DFT results

GaZn<sub>2</sub>YMg [I-4m2, #119] was studied in PET-OMat-S (machine-learned potential), where its unit cell volume equals 196.1 Å³ and its number of atoms in the cell equals 10.

Ti2PdRh5 [I4/mmm] was studied in PET-OMAD-S (machine-learned potential), where its cell volume (Z = 2) equals 220.6 Å³.

Within PET-OMAD-S (machine-learned potential), Al<sub>2</sub>Sr<sub>2</sub>Si<sub>2</sub>P<sub>5</sub>N [P1, #1] is found to have a volume of the unit cell (12 atoms) of 246.4 Å³.

Within CHGNet 0.3.0 (machine-learned potential), UIr [P21/c] is found to have a unit cell volume (16 atoms) of 325.4 Å³ and a volume per atom of 20.34 Å³.

AgTiF6 [Pmc21] was studied in r²SCAN+U, where its cell volume equals 252.3 Å³ and its number of atoms in the cell equals 16.

Within r²SCAN+rVV10, Ti2SnMoS8 [Pmm2] is found to have a unit cell volume of 242.2 Å³ and a number of formula units Z of 1.

Within PBEsol, CoMgGe [P4/nmm, #129] is found to have a unit cell volume (Z = 2) of 90.36 Å³ and a volume per atom of 15.06 Å³.

Sn<sub>3</sub>PbS<sub>4</sub> [Cmmm, #65] was studied in r²SCAN, where its cell volume (16 atoms) equals 400.3 Å³.

Within r²SCAN, HgPbBaO<sub>2</sub>Br<sub>2</sub> [Cm, #8] is found to have a volume of the unit cell (Z = 2) of 353.7 Å³.

SnPb<sub>3</sub>MgS<sub>5</sub> [R3m, #160] was studied in LDA, where its unit cell volume (hexagonal axes) equals 685.6 Å³ and its number of atoms in the cell equals 30.

Tl<sub>4</sub>Ni<sub>7</sub>P<sub>6</sub>O<sub>24</sub> [Cm, #8] was studied in r²SCAN+U, where its conventional cell volume equals 1002 Å³ and its number of atoms in the cell equals 82.

Zr2TiCo3Cu6 [Fmmm] was studied in HSE06, where its unit-cell volume (Z = 4) equals 624.7 Å³.

Ti<sub>15</sub>PtO<sub>32</sub> [C2, #5] was studied in r²SCAN, where its unit cell volume (Z = 2) equals 985.0 Å³.

Within LDA, Ge<sub>2</sub>SeS [Pmc2<sub>1</sub>, #26] (remark: doubtful: it relaxed to a cell whose proportions differ from the given one's by over 8%) is found to have a unit cell volume of 163.0 Å³ and a number of formula units Z of 2.

Within TM, GaAlNAs [Cc] is found to have a unit-cell volume of 251.8 Å³, a number of formula units Z of 4 and a volume per atom of 15.74 Å³.

Within r²SCAN, Mn<sub>7</sub>C [Cmcm, #63] is found to have a conventional cell volume of 396.5 Å³, a number of atoms in the cell of 32 and a volume per atom of 12.39 Å³.

Within PBEsol, Ni<sub>2</sub>SmCa<sub>2</sub> [C2/m, #12] is found to have a conventional cell volume (Z = 4) of 486.6 Å³.

Sr4CuCoN4 [C2/m] was studied in PET-MAD-S 1.6 (machine-learned potential), where its unit cell volume equals 368.4 Å³ and its number of formula units Z equals 2.

marcasite-type ruthenium diarsenide [Pnnm, #58] was studied in r²SCAN, where its unit cell volume equals 101.2 Å³ and its number of formula units Z equals 2.

Sn<sub>3</sub>InNi<sub>2</sub> [P4<sub>2</sub>/mcm, #132] was studied in r²SCAN+rVV10, where its unit-cell volume (Z = 2) equals 234.4 Å³ and its volume per atom equals 19.53 Å³.

Within PBEsol, zinc-blende SiGe [F-43m, #216] is found to have a unit cell volume of 175.4 Å³, a number of atoms in the cell of 8 and a volume per atom of 21.93 Å³.

Sn<sub>2</sub>SrTe<sub>3</sub> [P-3m1, #164] was studied in r²SCAN+rVV10, where its cell volume equals 203.0 Å³ and its number of atoms in the cell equals 6.

Within r²SCAN, La5Ir2Pt2 [Cmce] is found to have a unit cell volume (36 atoms) of 935.3 Å³.

HgGeF<sub>6</sub> [R-3, #148] was studied in r²SCAN+rVV10, where its unit-cell volume (hexagonal axes) equals 308.6 Å³ and its number of atoms in the cell equals 24.

Within LDA, Bi2SeTe2 [C2/m] is found to have a unit-cell volume of 608.6 Å³, a number of atoms in the cell of 20 and a volume per atom of 30.43 Å³.

Within r²SCAN, Bi<sub>2</sub>AgK<sub>2</sub>Rb<sub>3</sub> [R-3m, #166] is found to have a unit-cell volume (hexagonal axes) of 991.2 Å³, a number of formula units Z of 3 and a volume per atom of 41.30 Å³.

monocalcium dialuminate (CaAl<sub>4</sub>O<sub>7</sub>) [C2/c, #15] was studied in SevenNet-0 (machine-learned potential), where its unit-cell volume (48 atoms) equals 614.1 Å³.

Sn2GeSi [R3m] was studied in MACE-MPA-0 (machine-learned potential), where its unit cell volume (hexagonal axes) equals 339.2 Å³, its number of formula units Z equals 3 and its volume per atom equals 28.27 Å³.

GaB<sub>4</sub>P<sub>4</sub>Sb [I-4, #82] was studied in PBEsol, where its unit cell volume (20 atoms) equals 281.8 Å³ and its volume per atom equals 14.09 Å³.

Within HSE06, AuNaCs<sub>2</sub>O [P4/mmm, #123] is found to have a unit cell volume (Z = 1) of 164.8 Å³.

TaHo<sub>6</sub>O<sub>12</sub> [R-3, #148] was studied in r²SCAN, where its cell volume (hexagonal axes) equals 757.5 Å³ and its number of formula units Z equals 3.

Within PBEsol, Zr12Al5InN6 [P-62m] is found to have a volume of the conventional unit cell (24 atoms) of 390.1 Å³.